First-principles data

formula & symmetry & system & theory & remark & result \\
\hline
ordered LaAs$_{0.5}$Sb$_{0.5}$ & R-3m & - & DFT-PBEsol & - & density of states within about 0.4 eV of the Fermi level 0.220 states/eV per atom \\
β-Sn2P2O7 & P-1 & (001) surface, ending in Sn over O, from the bulk band edges & hybrid DFT (HSE06) & - & surface ionization energy 6.83 eV \\
Zr$_5$MgN$_6$ & C2/m & - & DFT (r2SCAN) & - & elastic constant (C44) 173 GPa; elastic constant (C55) 177 GPa; elastic constant (C66) 163 GPa; elastic constant (C15) -21.2 GPa; elastic constant (C25) 21.6 GPa; elastic constant (C35) -0.6 GPa \\
BiK$_2$SbS$_4$ & P2/m & - & r2SCAN+rVV10 & - & mean Bader basin volume (K) 20.8 Å³; mean Bader basin volume (Bi) 22.0 Å³; mean Bader basin volume (Sb) 20.7 Å³; mean Bader basin volume (S) 31.4 Å³ \\
Lu2FeS4 & Fd-3m & - & DFT (r2SCAN) & - & mean spins with what they induce (Fe) 3.98 μB \\
IrCaNaH$_6$ & F-43m & - & DFT (LDA) & - & static dielectric constant 8.6 \\
MnBaSi$_3$O$_9$ & P-6c2 & - & r2SCAN+U & - & quadrupole coupling size (Mn) 1.82 MHz; highest NQR line (Mn) 0.546 MHz; field gradient Vzz (Si) 3.10 ×10²¹ V/m²; field gradient's asymmetry (Si) 0.50 \\
Cs$_2$CrCl$_5$·4H$_2$O & C2/c & - & r2SCAN+U & - & formation energy -1.44 eV per atom \\
CrLa$_2$BaO$_5$ & Immm & - & r2SCAN+U & - & electron effective mass 0.92 electron masses \\
RhYTe & F-43m & - & DFT (r2SCAN) & - & electrons per atom (filled shells, Y 4d) 2.1; band centre from the valence band top (filled shells, Y 4d) -2.78 eV; electrons per atom (filled shells, Rh 4d) 8.5; band centre from the valence band top (filled shells, Rh 4d) -2.32 eV; electrons per atom (filled shells, Te 5s) 1.6; band centre from the valence band top (filled shells, Te 5s) -12.52 eV \\
C$_6$H$_{18}$HgMnN$_4$Sb$_2$Se$_5$ & P-1 & - & r2SCAN+rVV10 & - & sizes of spin moments (with spin-orbit coupling, Mn) 4.10 μB \\
IrLa$_4$AsTe$_2$ & P2/m & - & r2SCAN+rVV10 & - & resistivity times mean free path along worst axis 56.2 ×10⁻¹⁶ Ω m²; spin polarisation of current -2 % \\
PtRu$_2$Y$_4$ & R-3m & - & DFT (r2SCAN) & - & reflectance (450 nm) 44 %; reflectance (550 nm) 54 %; reflectance (633 nm) 61 %; reflectance (650 nm) 62 % \\
amorphous Sn$_{0.49}$In$_{0.35}$Ge$_{0.16}$O$_{1.82}$ & - & - & r2SCAN+rVV10 & a learned potential made the glass; this method failed its lab check; its conductivities tend to be low & Allen-Feldman thermal conductivity at 300 K 0.792 W/(m K); thermal diffusivity at 300 K 0.321 mm²/s \\
amorphous Si$_{0.61}$Y$_{0.24}$Ta$_{0.08}$Ti$_{0.07}$O$_{1.92}$ & - & - & DFT (r2SCAN) & a learned potential made the glass & formation energy -3.119 eV/atom \\
BaMo0.5Zr0.5O3 & P4/mmm & random alloy & r2SCAN+U & - & mixing energy -7.4 meV/atom; interaction parameter -0.148 eV per shared site; net spin moment 0.00 μB/atom; density 6.50 g/cm³; volume above Vegard's law 0.3 % \\